Calculated properties

compound, space group, system, functional, electronic specific-heat coefficient γ [mJ/(mol K²)]
tetragonal HfVGa intermetallic, "P4/nmm, no. 129", "(1 0 0) surface, film thickness 3.7 Å", PBEsol+DMFT, 14.754